Computed values

r2SCAN+U shifted to the HSE06 gap run on Cs2TaW3O12 [C2] finished: n_b(589 nm) = 2.23, index of refraction at 589 nm along a principal axis tilted 15° from a = 2.35, n at 589 nm along the indicatrix axis 50° from the crystallographic c axis = 2.79
r2SCAN+rVV10 shifted to the HSE06 gap run on germanium ditelluride (GeTe2) [No. 122] finished: ordinary index n_o at 589 nm (E ⊥ c) = 4.03, n (E ∥ c, λ = 589 nm) = 3.73
r2SCAN shifted to the HSE06 gap run on RbCuH2F8 [No. 12] finished: n at 589 nm along the indicatrix axis 5° from the crystallographic c axis = 1.88, n_b(589 nm) = 1.90, principal refractive index at 589 nm (axis close to the bc-plane normal) = 1.97
r2SCAN+rVV10 shifted to the HSE06 gap run on ordered Ge0.75Si0.25Te [No. 31] finished: a-axis refractive index at 589 nm = 2.47, n_b(589 nm) = 3.22, n (E ∥ c, λ = 589 nm) = 6.45
r2SCAN+rVV10 shifted to the HSE06 gap run on PbInS2Br [P21/m] finished: index of refraction at 589 nm along a principal axis tilted 24° from a = 2.54, n at 589 nm along the indicatrix axis 17° from the crystallographic c axis = 2.65, n_b(589 nm) = 2.81
r2SCAN+rVV10 shifted to the HSE06 gap run on Ba4PdP2 [I-42d] finished: ordinary index n_o at 589 nm (E ⊥ c) = 4.22, n (E ∥ c, λ = 589 nm) = 3.60
r2SCAN+rVV10 shifted to the HSE06 gap run on potassium silver holmium chloride (KAgHoCl5) [No. 15] finished: index of refraction at 589 nm along a principal axis tilted 37° from a = 1.73, n at 589 nm along the indicatrix axis 53° from the crystallographic c axis = 1.76, n_b(589 nm) = 1.77
r2SCAN shifted to the HSE06 gap run on Sr2CaWO6 [Pmmn] finished: a-axis refractive index at 589 nm = 2.05, n_b(589 nm) = 2.04, n (E ∥ c, λ = 589 nm) = 2.04
r2SCAN shifted to the HSE06 gap run on intermetallic Zr2NiRuBi2 [No. 122] finished: ordinary index n_o at 589 nm (E ⊥ c) = 5.69, n (E ∥ c, λ = 589 nm) = 6.11
r2SCAN+U+rVV10 shifted to the HSE06 gap run on rubidium silver molybdenum chloride (RbAgMoCl6) [No. 149] finished: ordinary index n_o at 589 nm (E ⊥ c) = 1.91, n (E ∥ c, λ = 589 nm) = 1.84
r2SCAN+rVV10 shifted to the HSE06 gap run on calcium mercury chloride (Ca3HgCl8) [No. 166] finished: ordinary index n_o at 589 nm (E ⊥ c) = 1.81, n (E ∥ c, λ = 589 nm) = 1.76
r2SCAN+rVV10 shifted to the HSE06 gap run on lead palladium protactinium selenide (PbPdPaSe3) [No. 11] finished: index of refraction at 589 nm along a principal axis tilted 26° from a = 2.82, n at 589 nm along the indicatrix axis 17° from the crystallographic c axis = 3.09, real part of the refractive index at 589 nm with the electric field 11° off the b axis = 3.39
r2SCAN+rVV10 shifted to the HSE06 gap run on sodium yttrium uranium telluride (Na2YUTe4) [No. 10] finished: a-axis refractive index at 589 nm = 2.40, n_b(589 nm) = 2.53, refractive index at 589 nm normal to the ab plane = 2.65
r2SCAN+rVV10 shifted to the HSE06 gap run on Cd3(CO3)(SeO3)(OH)2 [No. 62] finished: a-axis refractive index at 589 nm = 1.82, n_b(589 nm) = 1.88, n (E ∥ c, λ = 589 nm) = 1.83
r2SCAN+rVV10 shifted to the HSE06 gap run on Ag2MoO2F4 [C2/m] finished: index of refraction at 589 nm along a principal axis tilted 38° from a = 1.92, n_b(589 nm) = 2.07, n at 589 nm along the indicatrix axis 49° from the crystallographic c axis = 2.68
r2SCAN+U shifted to the HSE06 gap run on lithium thallium molybdenum fluoride (LiTlMoF6) [No. 5] finished: index of refraction at 589 nm along a principal axis tilted 38° from a = 1.64, n_b(589 nm) = 1.66, n at 589 nm along the indicatrix axis 39° from the crystallographic c axis = 1.70
r2SCAN+rVV10 shifted to the HSE06 gap run on potassium iron zirconium selenide (KFeZrSe3) [No. 11] finished: index of refraction at 589 nm along a principal axis tilted 32° from a = 2.52, n at 589 nm along the indicatrix axis 54° from the crystallographic c axis = 3.23, n_b(589 nm) = 3.39
r2SCAN shifted to the HSE06 gap run on lanthanum magnesium pentaborate (LaMgB5O10) [No. 14] finished: index of refraction at 589 nm along a principal axis tilted 17° from a = 1.68, n_b(589 nm) = 1.69, n at 589 nm along the indicatrix axis 59° from the crystallographic c axis = 1.71
r2SCAN+rVV10 shifted to the HSE06 gap run on C6H10O3 [No. 2] finished: index of refraction at 589 nm along a principal axis tilted 5° from a = 1.55, real part of the refractive index at 589 nm with the electric field 32° off the b axis = 1.66, n at 589 nm along the indicatrix axis 48° from the crystallographic c axis = 1.98
r2SCAN shifted to the HSE06 gap run on Rb2SiH4 [No. 11] finished: index of refraction at 589 nm along a principal axis tilted 3° from a = 1.76, n_b(589 nm) = 1.76, index of refraction at 589 nm almost perpendicular to the ab-plane = 1.79
r2SCAN shifted to the HSE06 gap run on cesium nitrate (CsNO3) [No. 59] finished: a-axis refractive index at 589 nm = 1.46, n_b(589 nm) = 1.70, n (E ∥ c, λ = 589 nm) = 1.69 [measured: CsNO3 (P31): refractive index = 1.55 (at 589 nm, in the basal plane, 298 K); CsNO3 (trigonal, P31m): refractive index = 1.56 (at 589 nm, along c)]
r2SCAN+rVV10 shifted to the HSE06 gap run on ScWReO8 [P3m1] finished: ordinary index n_o at 589 nm (E ⊥ c) = 1.97, n (E ∥ c, λ = 589 nm) = 2.00
r2SCAN+rVV10 shifted to the HSE06 gap run on lanthanum indium selenide (LaInSe2) [No. 166] finished: ordinary index n_o at 589 nm (E ⊥ c) = 3.21, n (E ∥ c, λ = 589 nm) = 3.41
r2SCAN+rVV10 shifted to the HSE06 gap run on barium calcium sulfide (Ba2CaS3) [No. 164] finished: ordinary index n_o at 589 nm (E ⊥ c) = 2.22, n (E ∥ c, λ = 589 nm) = 2.23